Calculated properties

1. trisodium antimonate in P2/c, #13: strained cells' stresses (r2SCAN) P-wave modulus M as provided to AMSET 147 GPa
2. TlSe-type thallium indium sulfide, temperature: 600, bands: hse06, carriers: holes, doping: 19: strained cells' stresses (r2SCAN+rVV10) P-wave modulus M as provided to AMSET 57 GPa
3. Zr2N2Se in P6_3/mmc, #194: strained cells' stresses (r2SCAN) P-wave modulus M as provided to AMSET 261 GPa
4. In2Te2S in Imm2, #44: strained cells' stresses (r2SCAN+rVV10) P-wave modulus M as provided to AMSET 44 GPa